Computed values

When Y3ZnAl3 in C2/m is calculated with r2SCAN, the main component V_zz of the EFG tensor at Zn is 3.39 ×10²¹ V/m², the Zn quadrupolar asymmetry parameter η_Q is 0.36, the modulus of the zinc nuclear quadrupole coupling e²Qq/h is 10.0 MHz and the highest-frequency Zn NQR line is 2.93 MHz.
We ran PBEsol+U on hexagonal Mo₄WN₅ in P6̄m2, #187 and found that its electronic DOS in a window of about ±0.4 eV centered on the Fermi energy is 0.568 states/eV per atom.
When cubic BiAuBa₂ in Fm3̄m, #225 is calculated with HSE06, the theoretical electronic band gap is 0.77 eV.
When tetragonal GaPd₅As in P4/mmm, #123 is calculated with r2SCAN, the ε_2^inter(0.5 eV) is 14, the ε_2^inter(0.75 eV) is 30, the ε_2^inter(1 eV) is 54, the ε_2^inter(1.25 eV) is 60, the ε_2^inter(1.5 eV) is 40 and the ε_2^inter(2 eV) is 32.